Simulation summary

GGA-PBEsol run on monoclinic Ni2SiGe (space group P21) finished: unit cell volume (8 atoms) = 95.41 Å³, volume per atom = 11.93 Å³
r²SCANh run on iseite (Mn2Mo3O8) finished: volume of the unit cell (Z = 2) = 295.6 Å³
GGA-PBEsol run on tetragonal Mn3GaN (space group P4/mmm) (remark: not the ground state) finished: volume of the unit cell = 52.34 Å³, number of atoms in the cell = 5, volume per atom = 10.47 Å³
r²SCAN+U+rVV10 run on monoclinic (VO)2F4·3H2O (space group C2/c) finished: cell volume V = 625.6 Å³, number of formula units Z = 4
GGA-PBE run on γ′-Ni3Al finished: unit cell volume (4 atoms) = 45.67 Å³, volume per atom = 11.42 Å³
GGA-PBEsol run on monoclinic In2GaAlO6 (space group Cm) finished: unit cell volume (20 atoms) = 233.1 Å³
r²SCAN run on orthorhombic TaNb2VO10 (space group Amm2) finished: unit cell volume (28 atoms) = 455.1 Å³, volume per atom = 16.25 Å³
r²SCAN+SOC run on BaRh2Ga3 (space group P6/mmm) finished: volume of the conventional unit cell = 116.4 Å³, number of atoms in the cell = 6
GGA-PBEsol run on trigonal Ca2GeO4 (space group P-3m1) finished: cell volume (14 atoms) = 192.2 Å³
r²SCAN run on cubic Mg2OsH6 (space group Fm-3m) finished: cell volume V (36 atoms) = 293.4 Å³
LDA run on cubic Ba2Ge (space group Fm-3m) finished: conventional cell volume (Z = 4) = 472.1 Å³
HSE run on monoclinic Si35C37 (space group Pm) finished: unit-cell volume = 734.4 Å³, number of formula units Z = 1, volume per atom = 10.20 Å³